compound & space group & theory & remark & result \\
\hline
Tl2Ag2SnTe4 & Ibam, No. 72 & r²SCAN+rVV10 & - & unit cell volume (Z = 4) 1139 Å³ \\
RuSi2 & P4/mmm, No. 123 & DFT-r2SCAN & - & unit cell volume (Z = 1) 42.89 Å³ \\
Tl2SCl6 & Fm-3m, No. 225 & PET-OMAD-S (machine-learned potential) & - & unit cell volume (Z = 4) 887.6 Å³ \\
Sn2Sc2Te5 & P-3m1, No. 164 & rev-vdW-DF2 & - & unit cell volume 279.7 Å³; number of formula units Z 1 \\
CdGeAs2 & Ama2 & WC & - & unit cell volume 811.3 Å³; number of formula units Z 8; volume per atom 25.35 Å³ \\
Au7Al3 & C2/m, No. 12 & EAM (force field) & doubtful: it relaxed to a cell whose proportions differ from the given one's by over 8% & unit cell volume (20 atoms) 339.5 Å³ \\
LaRhSb & Pnma, No. 62 & r²SCAN+rVV10 & - & unit cell volume 278.2 Å³; number of formula units Z 4; volume per atom 23.18 Å³ \\
Zn2In2NbN5 & P21 & DFT-r2SCAN & - & unit cell volume (80 atoms) 1096 Å³ \\
(NH4)2S2O5 & Pnma, No. 62 & r²SCAN+rVV10 & - & unit cell volume (Z = 4) 619.5 Å³ \\
LaCrO4 & I41/amd & r²SCAN+U & - & unit cell volume (24 atoms) 359.8 Å³ \\
α-Ta2C & P-3m1 & DFT-r2SCAN & - & unit cell volume 41.46 Å³; number of atoms in the cell 3 \\
BaRu2BP & I4mm & DFT-r2SCAN & - & unit cell volume (10 atoms) 188.3 Å³ \\
Ca3Ga3Si2TaO14 & P321, No. 150 & MACE-MPA-0 (machine-learned potential) & - & unit cell volume 294.2 Å³; number of formula units Z 1 \\
Na2K3Br5 & C2/m, No. 12 & DFT-r2SCAN & - & unit cell volume 641.1 Å³; number of atoms in the cell 20; volume per atom 32.05 Å³ \\
Zr3Sn & Cmcm, No. 63 & PET-MAD-S 1.6 (machine-learned potential) & - & unit cell volume (Z = 4) 355.8 Å³ \\
Sc2Mg3Ru & P4/mmm, No. 123 & DFT-r2SCAN & - & unit cell volume (6 atoms) 125.7 Å³ \\